Q: What does PBEsol give for ScIrZn₂ in I4/mmm?
A: The lowest q = 0 optical phonon frequency ν_opt (minus sign if imaginary) is 128.7 cm-1, the basal-plane ρ_e-ph at room temperature is 16.38 uOhm cm, the phonon-limited resistivity along the c axis at room temperature is 22.59 uOhm cm, the λ_ep is 0.400 and the electron mean free path at room temperature is 7.758 nm.

Task: estimate the r2SCAN result for Ag₂ZnSnS₄ in I4̄.
Answer: mean atomic volume 23.0 Å³ per atom

Q: What does r2SCAN+rVV10 give for GaAlB₂N₄ in R3m (at 20 GPa)?
A: The theoretical smallest direct gap is 4.334 eV.

Task: estimate the DD-RSH-CAM, as a correction to r2SCAN+rVV10 result for the (110) face of Mg₃CdSe₄ in P4̄3m.
Answer: surface ionisation energy (DD-RSH-CAM) 7.26 eV and surface EA (DD-RSH-CAM) 3.41 eV

Q: What does r2SCAN give for Pd6Al2P in P-62m?
A: The N(E_F) is 0.32 per eV per atom.

Task: estimate the r2SCAN+rVV10 result for SrCaZnSbAs in Cmc2₁.
Answer: hole effective mass along the a axis 0.11 mₑ, c-axis hole mass m_h,c 0.58 mₑ and m*_h,b 0.59 mₑ

Q: What does a dielectric-dependent hybrid+SOC give for a β-Ga₂O₃/β-AlGaO₃ heterostructure (substrate: β-Ga₂O₃(001)) (remark: this method failed a lab check: barrier for holes)?
A: The valence band offset of β-Ga₂O₃ with respect to β-AlGaO₃ is 0.140 eV.

Task: estimate the r2SCAN+rVV10 result for In₂Bi₃ in P1.
Answer: product of resistivity and electron mean free path along the least favourable axis 25.9 ×10⁻¹⁶ Ω m²